DFT results

InK3F6 in Pn-3 / DFT-r2SCAN / electron density-of-states effective mass 0.61 m0 / effective density of states in the conduction band at room temperature 1.2e+19 cm⁻³ / energy separation to the next conduction band 1.26 eV / hole eff. mass 8.2 m0 / density of states effective mass of holes 21 m0 / valence band effective density of states N_v at room temperature 2.5e+21 cm⁻³
BiSO4F in Pnma / DFT-r2SCAN / electron density-of-states effective mass 4.5 m0 / effective density of states in the conduction band at room temperature 2.4e+20 cm⁻³ / energy separation to the next conduction band 0.00 eV / hole eff. mass 0.90 m0 / density of states effective mass of holes 1.7 m0 / valence band effective density of states N_v at room temperature 5.4e+19 cm⁻³
YLuBa3S6 in R-3c / r2SCAN+rVV10 / electron density-of-states effective mass 5.0 m0 / effective density of states in the conduction band at room temperature 2.8e+20 cm⁻³ / energy separation to the next conduction band 0.21 eV / hole eff. mass 2.2 m0 / density of states effective mass of holes 4.0 m0 / valence band effective density of states N_v at room temperature 2e+20 cm⁻³
CaFePuO6 in P-31c / r2SCAN+U / electron density-of-states effective mass 5.5 m0 / effective density of states in the conduction band at room temperature 3.3e+20 cm⁻³ / energy separation to the next conduction band of the same spin 0.00 eV / exchange splitting between the conduction band minima of the two spin channels 0.17 eV / hole eff. mass 8.7 m0 / density of states effective mass of holes 9.9 m0
Fr3BeH5 in I4/mcm / DFT-r2SCAN / electron density-of-states effective mass 1.8 m0 / effective density of states in the conduction band at room temperature 6.1e+19 cm⁻³ / energy separation to the next conduction band 0.01 eV / hole eff. mass 0.65 m0 / density of states effective mass of holes 0.64 m0 / valence band effective density of states N_v at room temperature 1.3e+19 cm⁻³
TaFrCl6 in C2/c / r2SCAN+rVV10 / electron density-of-states effective mass 4.7 m0 / effective density of states in the conduction band at room temperature 2.6e+20 cm⁻³ / energy separation to the next conduction band 0.00 eV / hole eff. mass 8.4 m0 / density of states effective mass of holes 11 m0 / valence band effective density of states N_v at room temperature 9.6e+20 cm⁻³
Cs2La2CeS6 in C2/m / r2SCAN+rVV10 / electron density-of-states effective mass 33 m0 / effective density of states in the conduction band at room temperature 4.8e+21 cm⁻³ / energy separation to the next conduction band 0.14 eV / hole eff. mass 2.1 m0 / density of states effective mass of holes 3.5 m0 / valence band effective density of states N_v at room temperature 1.7e+20 cm⁻³
ZnGeF6 in P-31c / DFT-r2SCAN / electron density-of-states effective mass 0.51 m0 / effective density of states in the conduction band at room temperature 9.2e+18 cm⁻³ / energy separation to the next conduction band 1.96 eV / hole eff. mass 11 m0 / density of states effective mass of holes 22 m0 / valence band effective density of states N_v at room temperature 2.6e+21 cm⁻³
C12H18CdN2O6 in C2/c / r2SCAN+rVV10 / electron density-of-states effective mass 12 m0 / effective density of states in the conduction band at room temperature 1.1e+21 cm⁻³ / energy separation to the next conduction band 0.03 eV / density of states effective mass of holes 24 m0 / valence band effective density of states N_v at room temperature 2.9e+21 cm⁻³ / energy separation between the two highest valence bands 0.00 eV
Cs2AsS5 in P-1 / r2SCAN+rVV10 / electron density-of-states effective mass 1.6 m0 / effective density of states in the conduction band at room temperature 5.3e+19 cm⁻³ / energy separation to the next conduction band 0.26 eV / hole eff. mass 2.5 m0 / density of states effective mass of holes 3.1 m0 / valence band effective density of states N_v at room temperature 1.4e+20 cm⁻³
Cu2Li2TeO6 in C2/m / DFT-r2SCAN / electron density-of-states effective mass 21 m0 / effective density of states in the conduction band at room temperature 2.5e+21 cm⁻³ / energy separation to the next conduction band of the same spin 0.01 eV / hole eff. mass 5.0 m0 / density of states effective mass of holes 8.1 m0 / valence band effective density of states N_v at room temperature 5.8e+20 cm⁻³
Rb3TaF7 in Cm / DFT-r2SCAN / electron density-of-states effective mass 21 m0 / effective density of states in the conduction band at room temperature 2.4e+21 cm⁻³ / energy separation to the next conduction band of the same spin 0.19 eV / exchange splitting between the conduction band minima of the two spin channels 0.21 eV / hole eff. mass 33 m0 / density of states effective mass of holes 14 m0
CsAsP2Se7 in C2 / r2SCAN+rVV10 / electron density-of-states effective mass 0.59 m0 / effective density of states in the conduction band at room temperature 1.1e+19 cm⁻³ / energy separation to the next conduction band 0.60 eV / hole eff. mass 1.7 m0 / density of states effective mass of holes 3.7 m0 / valence band effective density of states N_v at room temperature 1.8e+20 cm⁻³
Co2V3WP6O24 in P1 / r2SCAN+U / electron density-of-states effective mass 13 m0 / effective density of states in the conduction band at room temperature 1.2e+21 cm⁻³ / energy separation to the next conduction band of the same spin 0.01 eV / exchange splitting between the conduction band minima of the two spin channels 0.21 eV / hole eff. mass 20 m0 / density of states effective mass of holes 8.4 m0
SnPbCa2Te4 in P4/mmm / r2SCAN+rVV10 / electron density-of-states effective mass 0.36 m0 / effective density of states in the conduction band at room temperature 5.5e+18 cm⁻³ / energy separation to the next conduction band 0.04 eV / hole eff. mass 0.097 m0 / density of states effective mass of holes 0.15 m0 / valence band effective density of states N_v at room temperature 1.5e+18 cm⁻³
MgCu2Si4O12 in P-1 / DFT-r2SCAN / electron density-of-states effective mass 4.8 m0 / effective density of states in the conduction band at room temperature 2.7e+20 cm⁻³ / energy separation to the next conduction band 0.22 eV / hole eff. mass 13 m0 / density of states effective mass of holes 15 m0 / valence band effective density of states N_v at room temperature 1.4e+21 cm⁻³